With SevenNet-l3i5 (machine-learned potential), we obtain for Zn4SeSTe2 in I-4 a compression modulus of 53 GPa.

With r2SCAN+rVV10, we obtain for C12H14Br2I4N2Pb in P21/c an elastic stiffness C11 of 24.6 GPa, an elastic stiffness C12 of 8.5 GPa, an elastic stiffness C13 of 9.9 GPa, an elastic stiffness C22 of 12.3 GPa, an elastic stiffness C23 of 11.5 GPa and an elastic stiffness C33 of 27.7 GPa.

With r2SCAN, we obtain for HfZr in C2/m a ΔEf of 0.01 eV atom⁻¹.

Calculations on non-crystalline Se0.35Si0.29As0.27Ge0.09 with r2SCAN+rVV10 (remark: a learned potential made the glass) yield a cv (harmonic, 500 K) of 0.383 kJ/(kg K) and a cv (harmonic, 600 K) of 0.388 kJ/(kg K).

With r2SCAN, we obtain for Ti2PdPtCu2In2 in P-4m2, No. 115 (remark: metallic, and in good metals electrons carry most of the heat) a B/G of 4.68, a longitudinal speed of sound of 4.47 km s⁻¹, a speed of sound (transverse waves) of 1.82 km s⁻¹, an average sound speed v_avg of 2.06 km s⁻¹, a characteristic Debye temperature Θ of 245 K and a minimal lattice thermal conductivity (k_min) of 0.72 W m-1 K-1.

Calculations on MoFe3Au3ZnSn in Immm, No. 71 with r2SCAN yield a ΔEf of -0.02 eV atom⁻¹.

Calculations on Al2AsSe4 in P4/nnc, No. 126 with r2SCAN+rVV10 yield a mean atomic volume of 24.9 Å3/atom.

With r2SCAN, we obtain for Cu2MgSiSeS3 in Cm, No. 8 (at T = 300 K) a median MFP of heat-carrying phonons of 140 nm, a median group speed of heat-conducting phonon modes of 2.7 km s⁻¹ and a median phonon lifetime (heat-carrying modes) of 40 ps.

With phonons alone in r2SCAN, at 300 K, we obtain for Li2NiSi in P42/mmc, No. 131 (spin-orbit: if heavy) a ρph(300 K) of 12.16 μΩ-cm and an electron MFP at 300 K (r²SCAN, incl. SOC correction if any) of 16.5 nm.

With r2SCAN, we obtain for CaLaPt in F-43m a N(EF) including spin-orbit coupling of 1.33 per eV per atom and a cohesive energy with SOC of 4.49 eV atom⁻¹.

With r2SCAN, we obtain for Cu2WSe4 in I-42m (remark: signs depend on the cell's orientation) a nonlinear optical coefficient d14 of 46.0 pm/V.

Calculations on YPtSn in Pnma with r2SCAN yield a density of 10.21 g/cm3, an E_compound − E_competing phases of 12 meV atom⁻¹, a cohesive energy per atom of 5.52 eV atom⁻¹ and a DOS(EF) of 0.42 per eV per atom.

With r2SCAN+rVV10, we obtain for C13H10Cl2O3 in P-1 a dNN(H–O) of 0.98 Å, a dNN(C–H) of 1.08 Å, a dNN(C–O) of 1.24 Å, a minimum C–C interatomic distance of 1.37 Å and a dNN(C–Cl) of 1.73 Å.

Calculations on PoSe2 in C2/m with HLE17 (remark: doubtful) yield a me* of 0.19 m_0.

With BLYP, we obtain for ZnGeSe3 in R-3, No. 148 (remark: doubtful: it includes the strain energy of another functional's geometry) a ΔEf of -0.19 eV atom⁻¹.

Calculations on MnSc3Se6 in R-3, No. 148 with r2SCAN + spin-orbit coupling yield a spin magnetization μ₀M of 0.19 T.